r2SCAN meta-GGA gives WTaN2 (P3m1) a volume of the conventional unit cell of 49.55 Å³, a number of atoms in the cell of 4 and a volume per atom of 12.39 Å³.
r2SCAN meta-GGA gives Hg$_{5}$Ir$_{2}$ (C2/m) a volume of the conventional unit cell of 312.6 Å³ and a number of atoms in the cell of 14.
EAM (force field) gives PbNi$_{3}$ (P6$_{3}$/mmc) (remark: doubtful: it relaxed to a cell whose proportions differ from the given one's by over 8%) a volume of the conventional unit cell (8 atoms) of 132.4 Å³.
GGA-PBEsol gives TaMgF$_{6}$ (Fm-3m) a volume of the conventional unit cell (Z = 4) of 496.5 Å³.
GGA-PBEsol gives KNbO3 (Amm2) a volume of the conventional unit cell of 128.2 Å³, a number of atoms in the cell of 10 and a volume per atom of 12.82 Å³.
GGA-PBEsol gives Cu$_{2}$Mg$_{2}$Ca$_{3}$P$_{4}$ (P-3m1) a volume of the conventional unit cell (11 atoms) of 211.5 Å³ and a volume per atom of 19.23 Å³.
HSE06 hybrid DFT predicts that CdAgAu$_{2}$ (P4/mmm) has a volume of the conventional unit cell of 72.86 Å³ and a number of atoms in the cell of 4.
HSEsol predicts that HfSe$_{2}$S (P2$_{1}$/m) has a volume of the conventional unit cell (8 atoms) of 177.3 Å³.
DFT-LDA gives BN (P63/mmc) a volume of the conventional unit cell (Z = 2) of 21.06 Å³ and a volume per atom of 5.265 Å³.
r2SCAN meta-GGA predicts that gamma-Ca$_{3}$P$_{2}$O$_{8}$ has a volume of the conventional unit cell (hexagonal axes) of 444.8 Å³ and a number of atoms in the cell of 39.
r2SCAN meta-GGA gives TiMgLa$_{2}$O$_{6}$ (Pmma) a volume of the conventional unit cell (Z = 2) of 243.8 Å³ and a volume per atom of 12.19 Å³.
GGA-PBEsol predicts that MoNbN$_{2}$ (P-3m1) has a volume of the conventional unit cell of 40.65 Å³ and a number of atoms in the cell of 4.
GGA-PBEsol predicts that wolframite-type TaScO$_{4}$ (P2/c) has a volume of the conventional unit cell (12 atoms) of 139.2 Å³.
GGA-PBE predicts that Re$_{2}$Sc (P6$_{3}$/mmc) has a volume of the conventional unit cell (12 atoms) of 208.3 Å³ and a volume per atom of 17.36 Å³.
r2SCAN+D3(BJ) predicts that AlPd$_{3}$Sc$_{2}$ (P-3m1) has a volume of the conventional unit cell (12 atoms) of 195.5 Å³.
rev-vdW-DF2 predicts that FeNiCl4 (C2/m) has a volume of the conventional unit cell (Z = 2) of 240.6 Å³.
HSE06 hybrid DFT gives AlIrRuHf (F-43m) a volume of the conventional unit cell of 242.6 Å³, a number of atoms in the cell of 16 and a volume per atom of 15.16 Å³.
r2SCAN meta-GGA gives TaZr$_{3}$CN$_{3}$ (Pm-3m) a volume of the conventional unit cell of 95.12 Å³ and a number of atoms in the cell of 8.
PBE+D3(BJ) gives WVS2Se2 (P3m1) a volume of the conventional unit cell of 109.5 Å³ and a number of formula units Z of 1.
HSE06 hybrid DFT predicts that Mo$_{2}$SnHfO$_{10}$ (P-1) has a volume of the conventional unit cell of 236.6 Å³ and a number of formula units Z of 1.
r2SCAN meta-GGA predicts that LuTlO$_{2}$ (R-3m) has a volume of the conventional unit cell (hexagonal axes, 12 atoms) of 193.4 Å³ and a volume per atom of 16.12 Å³.
GGA-PBEsol gives Al$_{6}$PtNiRh$_{4}$ (I4/mmm) a volume of the conventional unit cell of 315.6 Å³ and a number of formula units Z of 2.
MACE-MPA-0 (machine-learned potential) gives Li$_{2}$CsSb (Fm-3m) a volume of the conventional unit cell of 444.0 Å³ and a number of atoms in the cell of 16.
PET-MAD-S 1.6 (machine-learned potential) gives Li2ScTaS4 (P2/m) a volume of the conventional unit cell of 134.5 Å³, a number of atoms in the cell of 8 and a volume per atom of 16.81 Å³.
r2SCAN meta-GGA gives D03 W$_{3}$Ta a volume of the conventional unit cell (Z = 4) of 261.0 Å³ and a volume per atom of 16.31 Å³.
PET-OMat-S (machine-learned potential) gives Ag$_{5}$NBr$_{2}$ (R-3m) a volume of the conventional unit cell (hexagonal axes, Z = 3) of 514.3 Å³ and a volume per atom of 21.43 Å³.
r2SCAN meta-GGA predicts that WTaNaO$_{6}$ (R3) has a volume of the conventional unit cell (hexagonal axes, Z = 3) of 386.1 Å³.
r2SCAN meta-GGA predicts that Ti$_{2}$LaNaO$_{6}$ (P4/mmm) has a volume of the conventional unit cell (10 atoms) of 117.0 Å³.
r2SCAN meta-GGA gives PbZn$_{10}$Hg (I4$_{1}$/amd) a volume of the conventional unit cell (Z = 4) of 790.6 Å³.
r2SCAN+rVV10 gives SnSrCl$_{4}$ (Pmc2$_{1}$) a volume of the conventional unit cell of 305.2 Å³ and a number of formula units Z of 2.
PET-OMat-S (machine-learned potential) predicts that InAl$_{3}$Co$_{2}$Mn$_{2}$ (Fmmm) has a volume of the conventional unit cell of 422.5 Å³, a number of formula units Z of 4 and a volume per atom of 13.20 Å³.
HSE06 hybrid DFT gives AgSbS (Pnma) a volume of the conventional unit cell (Z = 4) of 329.3 Å³ and a volume per atom of 27.44 Å³.